CuAl2-type NiTa2; rVV10; unit cell volume (12 atoms): 192.6 Å³
NiRuGe2 (#225); GGA-PBEsol; volume of the unit cell (Z = 4): 211.8 Å³
Th3Ga2P2 (R-3m); r²SCAN; unit cell volume (hexagonal axes): 504.6 Å³; number of atoms in the cell: 21
SnCs2Br3ClI2 (#42); GGA-PBEsol; unit cell volume: 1344 Å³; number of formula units Z: 4; volume per atom: 37.34 Å³
TiNb5C5 (Cm); GGA-PBE; cell volume (Z = 2): 265.4 Å³; volume per atom: 12.06 Å³
Hf5Si3N (#193); r2SCAN+rVV10; unit-cell volume: 288.9 Å³; number of formula units Z: 2; volume per atom: 16.05 Å³
CdHgBaAs2 (#119); r2SCAN+rVV10; unit-cell volume: 259.8 Å³; number of atoms in the cell: 10
CuNiSc2 (#225); r2SCAN+rVV10; unit cell volume: 257.1 Å³; number of atoms in the cell: 16
Sn3TiS8 (#166); GGA-PBEsol; volume of the conventional unit cell (hexagonal axes): 801.3 Å³; number of atoms in the cell: 36
Al2Ag2SSe3 (#5); r²SCAN; unit-cell volume: 378.0 Å³; number of formula units Z: 2
RuPt (R-3m); r²SCAN; conventional cell volume (hexagonal axes): 173.3 Å³; number of formula units Z: 6; volume per atom: 14.44 Å³
SnMo3S8 (#25); GFN1-xTB (tight binding) (remark: doubtful: it relaxed to a cell whose proportions differ from the given one's by over 8%); unit cell volume: 217.0 Å³; number of atoms in the cell: 12
CrB-type yttrium monosilicide (#63); HSE12; unit-cell volume: 172.0 Å³; number of formula units Z: 4
Ta2CCl2 (#164); r²SCAN; unit cell volume (Z = 1): 88.00 Å³; volume per atom: 17.60 Å³
BaKSb (#194); r²SCAN; volume of the conventional unit cell: 234.6 Å³; number of formula units Z: 2; volume per atom: 39.11 Å³
AlGaO3 (#221); GGA-PBE; unit-cell volume: 49.47 Å³; number of atoms in the cell: 5; volume per atom: 9.895 Å³
BiCaBaH (#187); SevenNet-0 (machine-learned potential); cell volume (4 atoms): 123.1 Å³
Ga2In2S3Se (#8); rev-vdW-DF2; cell volume: 401.4 Å³; number of formula units Z: 2; volume per atom: 25.08 Å³
Ti2SiO6 (#5); GGA-PBE; unit cell volume (Z = 2): 307.9 Å³; volume per atom: 17.11 Å³
Zn2La (#74); r²SCAN; unit cell volume (12 atoms): 264.0 Å³
NdMgAl44Si14 (P4/m); r²SCAN; unit cell volume: 952.8 Å³; number of formula units Z: 1; volume per atom: 15.88 Å³
MoCr (Pm-3m); r²SCAN; unit cell volume (Z = 1): 27.34 Å³
ZnZrHf2P (#36); PET-OMAD-S (machine-learned potential); cell volume: 378.5 Å³; number of formula units Z: 4
Nb3GaN6 (#206); r²SCAN; unit cell volume: 911.2 Å³; number of atoms in the cell: 80; volume per atom: 11.39 Å³